Simulation summary

Compound; Space group; Theory; Result
Cu3AlIn2O6; C2/m; GGA-PBEsol; "cell volume V (Z = 2) 295.3 Å³; volume per atom 12.31 Å³"
SbSe2; C2/m; HSE06+D3; "cell volume V (Z = 4) 341.5 Å³; volume per atom 28.45 Å³"
Hf2Ni9Cu; P4/mmm; r²SCAN; cell volume V (12 atoms) 143.8 Å³
K6MnCl8; Fm-3m; GGA-PBEsol; "cell volume V 1858 Å³; number of formula units Z 4; volume per atom 30.97 Å³"
MoZn2Ga; P4/mmm; vdW-DF2; "cell volume V 64.21 Å³; number of atoms in the cell 4"
NaH2PO4; Fdd2; PBE0; cell volume V (64 atoms) 657.9 Å³
Na5LiSe6; Amm2; GGA-PBEsol; "cell volume V 574.7 Å³; number of atoms in the cell 24"
BaCuO2; Cmmm; r²SCAN; cell volume V (8 atoms) 120.5 Å³
AgCu8; C2/m; r²SCAN; "cell volume V 218.1 Å³; number of atoms in the cell 18"
CaMnRhAs2; F222; PET-OMat-S (machine-learned potential); cell volume V (20 atoms) 354.5 Å³
Ba2Ir2AlIn7; P2/m; PET-OMat-S (machine-learned potential); "cell volume V 305.6 Å³; number of atoms in the cell 12; volume per atom 25.47 Å³"
Zr2Ti3C5; Immm; r²SCAN; "cell volume V 227.2 Å³; number of atoms in the cell 20; volume per atom 11.36 Å³"
CsHg2; Imma; LDA; "cell volume V (12 atoms) 396.4 Å³; volume per atom 33.03 Å³"
In3GaP4; Pm; r²SCAN; "cell volume V 194.5 Å³; number of atoms in the cell 8"
NaSmP2S6; P21/c; r2SCAN0; "cell volume V 886.8 Å³; number of atoms in the cell 40"
Sn3PbTe4; Pm-3m; GGA-PBE; "cell volume V 267.6 Å³; number of atoms in the cell 8"